First-principles data

crystal & symmetry & system & theory & remark & result \\
\hline
orthorhombic Li$_{4}$Sr$_{3}$As$_{2}$P$_{2}$ & Immm & - & DFT-r2SCAN & - & electron density of states mass 1.3 m_e; effective density of conduction states at 300 K 3.9e+19 per cm³; distance to the next conduction band 1.11 eV; hole mass 0.38 m_e; hole density of states mass 0.49 m_e; effective density of valence states at 300 K 8.7e+18 per cm³ \\
tetragonal BaFeO$_{2}$H & P4/mmm & magnetic configuration: parallel & DFT (LDA) & - & density of states within about 0.4 eV of the Fermi level 0.427 states/eV per atom; spin polarisation near the Fermi level -48.77 %; largest spin moment on one atom 2.233 μB \\
orthorhombic Sr$_{2}$AuSi$_{3}$ & Fmmm & - & DFT-r2SCAN & metallic, and in good metals electrons carry most of the heat & bulk over shear modulus 1.33; longitudinal sound speed 5.12 km/s; transverse sound speed 3.13 km/s; mean sound speed 3.46 km/s; Debye temperature 359 K; minimum lattice thermal conductivity 0.77 W/(m K) \\
Mg3Zn3S2Se4 & Cm & - & DFT-r2SCAN & - & lowest optical phonon at the zone centre (negative if imaginary) 54.04 cm⁻¹; mean electronic relative permittivity 4.982; long-wavelength refractive index (mean over directions) 2.232 \\
GeTeCl2 & Pnna & - & r2SCAN+rVV10 & - & energy above hull 36 meV/atom; cohesive energy 3.00 eV/atom; density 3.56 g/cm³; formation energy with spin-orbit coupling -0.703 eV/atom \\
monoclinic La$_{5}$Rh$_{2}$Ge$_{5}$ & C2/m & - & DFT-r2SCAN & - & mean interband ε2 from 800 to 2500 nm 35 \\
cubic KAg$_{3}$ZrSe$_{4}$ & P-43m & - & DFT-r2SCAN & - & lowest optical phonon at the zone centre (negative if imaginary) 36.22 cm⁻¹ \\
Rb3NiO2 & P42/mnm & - & r2SCAN+rVV10 & without LO-TO splitting & top optical phonon 674 cm⁻¹ \\